DFT results

At the DFT (r2SCAN) level, Li1 O5 Si1 Ta1 (C2/c, monoclinic) (remark: has imaginary modes) shows a largest imaginary phonon frequency of -162 cm-1, a largest phonon frequency in the Brillouin zone of 1098 cm-1 and a highest LO phonon frequency at Γ of 1075 cm-1. According to hybrid DFT (HSE06), Pd1 Zn5 (P6̄2m, hexagonal) has a theoretical energy band gap of 0.0 eV. At the DFT (r2SCAN) level, Mg2 Tl1 (P6̄2m, hexagonal) shows a G of 15.0 GPa, a modulus of elasticity of 40.5 GPa, a lateral contraction ratio ν of 0.35, a density of 6.08 g/cc, a modulus of hydrostatic compression of 43.3 GPa and a universal anisotropic index of 0.39. Measurements on Mg2 Tl1 (Fe2P type, P-62m) find a density of 6.05 g/cm³ (powder, X-ray density). At the DFT-PBEsol level, Ag1 Au1 Ca2 (Amm2, orthorhombic) shows a density of electronic states g(E) within roughly 0.2 eV on either side of the Fermi level of 0.581 states/eV per atom, a mean Fermi speed of 5.100 10⁵ m/s, an arithmetic mean of the Voigt and Reuss shear moduli of 19.21 GPa, an E_Hill of 50.65 GPa, a polarization-averaged intraband plasma energy of 4.716 eV and a ⟨ρλ⟩ (orientational average) of 13.84 10⁻¹⁶ Ω m². At the HSE06 + SOC level, Bi3 F1 Sr5 (I4/mcm, tetragonal) shows an undoped a-axis Seebeck coefficient at 300 K of 32 μV/K, an undoped a-axis Seebeck coefficient at 600 K of 60 μV/K, an undoped a-axis Seebeck coefficient at 900 K of 71 μV/K, a Seebeck coefficient along c at zero doping and T = 300 K of -122 μV/K, a Seebeck coefficient along c at zero doping and T = 600 K of -152 μV/K and a Seebeck coefficient along c at zero doping and T = 900 K of -175 μV/K. According to DFT (r2SCAN), BaCl2·H2O (Pnma) has a first-neighbor distance r(O–H) of 0.97 Å, a first-neighbor distance r(H–Cl) of 2.25 Å and a first-neighbor distance r(Ba–O) of 2.83 Å. According to r²SCAN+U, Ba1 Cr2 F9 Na1 (P2₁/c, monoclinic) has an energy above the convex hull of 0.0 meV atom⁻¹ and a density of 4.24 g/cc. According to PET-MAD-S 1.6 (machine-learned potential), S8 Sn3 Ti1 (R3̄m, rhombohedral) has a minimum optical phonon frequency ω_min at the Γ point (imaginary modes negative) of 58.80 cm-1.